Calculated properties

| compound | symmetry | system | method | remark | result |
|---|---|---|---|---|---|
| triclinic C12H38CuN16O12 | #2 | - | r2SCAN+rVV10 | - | fully spin-polarised energy range at the top of the valence band 0.34 eV; energy of the other spin channel's band edge above the conduction band minimum 0.68 eV |
| monoclinic KNa5O2S | #8 | - | DFT (PBEsol) | - | ρ 1.879 g/cm^3; mean NN distance 2.350 Å; a 6.144 Å; cell length b 10.76 Å; cell length c 5.857 Å; conventional-cell β 95.41 degrees |
| hexagonal indium monotelluride | #194 | - | r2SCAN and r2SCAN+rVV10 | - | high-frequency dielectric constant 8.34; ionic contribution to the dielectric constant 2.07; refractive index (RI) 2.89; birefringence 0.130; R (below E_g) 0.236; electronic dipole polarizability 12.2 Å³ per formula unit |
| MgHfN2 | I41/amd | - | r2SCAN meta-GGA | - | shear modulus of elasticity 158 GPa; elastic modulus 377 GPa |
| orthorhombic CaAg2Zn | #63 | - | r2SCAN meta-GGA | - | real permittivity ε′ at 633 nm -17; dielectric loss factor ε″ at 633 nm wavelength 9.7 |
| orthorhombic CsVN2 | #64 | - | r2SCAN meta-GGA | - | magnetic moment 0.00 Bohr magnetons per atom |
| orthorhombic InAsS3 | #62 | S(i) center, in the growth that favours it most | r2SCAN+rVV10 with HSE06 band edges | further charges may be stable | charge-state -2 formation energy (E_F at the VB maximum) 4.21 eV |
| bytízite (Cu3SbSe3) | - | H(i) center | HSE06 hybrid DFT | - | (1+/1-) thermodynamic transition level above the valence band edge 0.46 eV; (1+/1-) thermodynamic transition level below the conduction band edge 0.86 eV |